With DFT-PBEsol, we obtain for AlB2-type NbB2 (P6/mmm) a unit cell volume (3 atoms) of 27.28 Å³.
With DFT-r2SCAN, we obtain for CaSn2Se4F2 (R-3m) a conventional cell volume (hexagonal axes, 27 atoms) of 629.6 Å³.
Calculations on NaKRb₃CsAs₂ (P3m1, No. 156) with DFT-PBEsol yield a unit cell volume of 306.3 Å³ and a number of formula units Z of 1.
With DFT-r2SCAN, we obtain for K3TaS4 (I-43m) a unit cell volume of 467.4 Å³ and a number of atoms in the cell of 16.
Calculations on AgK₂Sb (Cmcm, No. 63) with DFT-r2SCAN yield a unit cell volume (16 atoms) of 548.2 Å³.
With DFT-r2SCAN, we obtain for Lu2ZnS4 (Pnma) a cell volume V of 635.0 Å³ and a number of atoms in the cell of 28.
Calculations on Fe₁₁Si₅ (Pm3̄m, No. 221) with DFT-r2SCAN yield a unit cell volume of 169.3 Å³, a number of atoms in the cell of 16 and a volume per atom of 10.58 Å³.
With DFT-HSE06, we obtain for InRu₂Y₃ (P4/mmm, No. 123) a volume of the unit cell (6 atoms) of 130.9 Å³.
Calculations on anatase-type SnO₂ with DFT-PBEsol yield a cell volume V of 165.4 Å³ and a number of formula units Z of 4.
With GFN1-xTB (tight binding), we obtain for delta′-Ti₂N (I4₁/amd, No. 141) a conventional cell volume of 147.0 Å³, a number of atoms in the cell of 12 and a volume per atom of 12.25 Å³.
Calculations on C₁₀H₄N₂S₂ (P1̄, No. 2) with rVV10 yield a unit cell volume of 221.3 Å³ and a number of atoms in the cell of 18.
Calculations on SiSe2 (P41212) with PET-OMAD-S (machine-learned potential) yield a unit cell volume of 302.1 Å³ and a number of atoms in the cell of 12.